DFT results

alpha-quartz silicon dioxide [P3_221, #154], gallium-nitrogen pair (Ga_Si–N_O) by PBE0 (remark: the host may rearrange around Ga_Si–N_O(+3); Ga_Si–N_O(+3) may not be converged) -> transition level above valence band (+3/+1) 1.36 eV
wurtzite GaN [P63mc], As on N's site next to C on N's site by r²SCAN -> transition level above valence band (+3/+2) -0.61 eV, transition level above valence band (+2/+1) -0.35 eV, transition level above valence band (+1/0) 0.38 eV, transition level above valence band (0/-1) 1.01 eV
RbZn(HSeO3)2Cl [P2/c], F on O's site, site 4g at 0.03 0.22 0.93 by HSE06 -> transition level above valence band (+1/0) 2.68 eV, transition level below conduction band (+1/0) 3.22 eV, transition level above valence band (0/-1) 3.41 eV, transition level below conduction band (0/-1) 2.50 eV
MgZnSe2 [P-4m2], Mg vacancy by HSE06 (remark: further charges may be stable) -> transition level above valence band (+3/+2) 0.06 eV, transition level below conduction band (+3/+2) 2.88 eV, transition level above valence band (+2/0) 0.69 eV, transition level below conduction band (+2/0) 2.25 eV, transition level above valence band (0/-2) 1.16 eV, transition level below conduction band (0/-2) 1.78 eV
α-aluminium oxide, gallium-oxygen pair (Ga_Al–O_i) by HSE06 (remark: the host may rearrange around Ga_Al–O_i(+2)) -> transition level above valence band (+2/+1) 0.16 eV, transition level below conduction band (+2/+1) 7.94 eV
hexagonal rubidium magnesium trifluoride [P6_3/mmc, #194], lithium incorporated on the magnesium sublattice (Li_Mg), crystallographic site 4f, x/a = 1/3, y/b = 2/3, z/c = 0.65 by DD-RSH-CAM (remark: further charges may be stable) -> transition level above valence band (0/-1) 4.42 eV, transition level below conduction band (0/-1) 9.18 eV
distrontium stannate (Sr2SnO4) [Cmce, #64], tin-on-strontium antisite (Sn_Sr) by DD-RSH-CAM (remark: further charges may be stable) -> transition level above valence band (+2/0) 3.49 eV, transition level below conduction band (+2/0) 2.64 eV
silver metasilicate (Ag2SiO3) [P2_12_12_1, #19], chromium incorporated on the silver sublattice (Cr_Ag), 4a position with (x, y, z) = (0.1, 0.13, 0.62) by HSE06 (remark: further charges may be stable) -> transition level above valence band (+2/+1) 0.77 eV, transition level below conduction band (+2/+1) 1.25 eV
CaZn3O4 [Cm, #8], interstitial zinc (Zn_i) by DD-RSH-CAM (remark: further charges may be stable) -> transition level above valence band (+2/+1) 4.34 eV, transition level below conduction band (+2/+1) 0.17 eV, transition level above valence band (+1/0) 4.47 eV, transition level below conduction band (+1/0) 0.04 eV
Ba2TiSnO6 [Fm-3m], La on Ba's site by HSE06 (remark: further charges may be stable) -> transition level above valence band (+1/0) 3.81 eV, transition level below conduction band (+1/0) 0.68 eV
Cd2SeS [P-4m2], interstitial H by HSE06 -> transition level above valence band (+1/0) 1.74 eV, transition level below conduction band (+1/0) 0.02 eV
ScTiSbO6 [P-31c, #163], antimony vacancy (V_Sb) by HSE06 -> transition level above valence band (-2/-3) 2.16 eV, transition level below conduction band (-2/-3) 2.27 eV, transition level above valence band (-3/-5) 2.37 eV, transition level below conduction band (-3/-5) 2.07 eV
6H-barium titanium oxide, chlorine incorporated on the oxygen sublattice (Cl_O), Wyckoff site 6h, x = 0.52, y = 0.04, z = 0.25 by DD-RSH-CAM (remark: further charges may be stable; The perfect crystal gains by a distortion that a defect or a carrier set off in another calculation, so it is probably unstable at 0 K, and these numbers are for the undistorted form) -> transition level above valence band (+1/0) 3.79 eV
Sr6ZrO8 [Fm-3m, #225], interstitial oxygen (O_i) by r2SCAN with HSE06 band edges -> transition level above valence band (+1/0) 0.76 eV, transition level below conduction band (+1/0) 4.54 eV, transition level above valence band (0/-1) 2.96 eV, transition level below conduction band (0/-1) 2.34 eV, transition level above valence band (-1/-2) 3.50 eV, transition level below conduction band (-1/-2) 1.79 eV
AgScS2 [P-3m1, #164], silver vacancy (V_Ag) by HSE06 -> transition level above valence band (0/-1) 0.01 eV, transition level below conduction band (0/-1) 1.92 eV
potassium hexafluoroarsenate(V) (KAsF6) [R-3m, #166], oxygen incorporated on the fluorine sublattice (O_F) by r2SCAN with HSE06 band edges -> transition level above valence band (+2/+1) 0.44 eV, transition level below conduction band (+2/+1) 7.52 eV, transition level above valence band (+1/0) 1.52 eV, transition level below conduction band (+1/0) 6.45 eV, transition level above valence band (0/-1) 4.75 eV, transition level below conduction band (0/-1) 3.21 eV
zinc dibromide (ZnBr2) [I4_1/acd, #142], oxygen incorporated on the bromine sublattice (O_Br), 16d: 0, 0.25, 0.0 by HSE06 -> transition level above valence band (0/-1) 2.00 eV, transition level below conduction band (0/-1) 2.51 eV
Au2(Se2O5)(SeO3)2 [C2/c, #15], nitrogen incorporated on the oxygen sublattice (N_O), site (0.1, 0.01, 0.5), multiplicity 8, Wyckoff letter f by r2SCAN with HSE06 band edges -> transition level above valence band (+3/+2) 0.55 eV, transition level below conduction band (+3/+2) 2.43 eV, transition level above valence band (+2/0) 0.83 eV, transition level below conduction band (+2/0) 2.15 eV, transition level above valence band (0/-1) 2.28 eV, transition level below conduction band (0/-1) 0.70 eV
CaGeSiO5 [C2/c], F on O's site, site 4e at 0 0.07 0.25 by HSE06 -> transition level above valence band (+1/-1) 4.70 eV, transition level below conduction band (+1/-1) 1.03 eV
BiMgVO5 [P21/c], F on O's site, site 4e at 0.24 0.03 0.98 by HSE06 (remark: further charges may be stable) -> transition level above valence band (+1/0) 2.97 eV, transition level below conduction band (+1/0) 1.43 eV
AgZn3GaS5 [P1, #1], magnesium incorporated on the gallium sublattice (Mg_Ga), 1a position with (x, y, z) = (0.01, 0.19, 0.6) by r2SCAN with HSE06 band edges (remark: further charges may be stable) -> transition level above valence band (0/-1) 0.38 eV, transition level below conduction band (0/-1) 2.47 eV
BaAg2MgV2O8 [P-3, #147], oxygen vacancy (Vac_O), Wyckoff position 6g (0.09, 0.33, 0.68) by r2SCAN with HSE06 band edges -> transition level above valence band (+2/+1) 2.38 eV, transition level below conduction band (+2/+1) 2.04 eV, transition level above valence band (+1/0) 2.43 eV, transition level below conduction band (+1/0) 1.99 eV, transition level above valence band (0/-1) 3.51 eV, transition level below conduction band (0/-1) 0.92 eV
monoclinic Cu2SiS3, aluminum incorporated on the silicon sublattice (Al_Si) by r2SCAN with HSE06 band edges -> transition level above valence band (0/-1) 0.18 eV, transition level below conduction band (0/-1) 2.27 eV
Mg2HgZnSe4 [I-42m, #121], lithium incorporated on the zinc sublattice (Li_Zn) by r2SCAN+rVV10 with HSE06 band edges (remark: further charges may be stable) -> transition level above valence band (+1/-1) 0.41 eV, transition level below conduction band (+1/-1) 1.72 eV
AgCdInS3 [Cm, #8], fluorine incorporated on the sulfur sublattice (F_S), 2a position with (x, y, z) = (0.5, 0, 0.25) by HSE06 -> transition level above valence band (+1/0) 1.23 eV, transition level below conduction band (+1/0) 0.02 eV
Cs(NH3)NH2 [Pnma, #62], calcium incorporated on the cesium sublattice (Ca_Cs) by r2SCAN with HSE06 band edges -> transition level above valence band (+1/0) 3.66 eV, transition level below conduction band (+1/0) 0.27 eV
BaPd(PO4)2 [C2/m, #12], interstitial barium (Ba_i) by HSE06 (remark: further charges may be stable) -> transition level above valence band (+2/+1) 1.34 eV, transition level below conduction band (+2/+1) 1.26 eV, transition level above valence band (+1/0) 2.04 eV, transition level below conduction band (+1/0) 0.56 eV
Zn2SnSiP4 [I-4], C on P's site by HSE06 -> transition level above valence band (0/-1) 0.04 eV, transition level below conduction band (0/-1) 1.91 eV
Ag2InGaSe4 [I-4, #82], magnesium incorporated on the gallium sublattice (Mg_Ga) by r2SCAN+rVV10 with HSE06 band edges -> transition level above valence band (0/-1) 0.05 eV, transition level below conduction band (0/-1) 1.13 eV
magnesium metagermanate (MgGeO3) [Pbca, #61], hydrogen interstitial (H_i) by r2SCAN with HSE06 band edges -> transition level above valence band (+1/-1) 4.22 eV, transition level below conduction band (+1/-1) 0.77 eV
Ga3AlP4 [P-43m, #215], silicon incorporated on the gallium sublattice (Si_Ga) by HSE06 (remark: further charges may be stable) -> transition level above valence band (+1/0) 2.25 eV, transition level below conduction band (+1/0) 0.04 eV
barium hydride nitride (Ba2NH) [R-3m, #166], oxygen incorporated on the nitrogen sublattice (O_N) by DD-RSH-CAM (remark: further charges may be stable) -> transition level above valence band (+1/0) 2.41 eV, transition level below conduction band (+1/0) 0.00 eV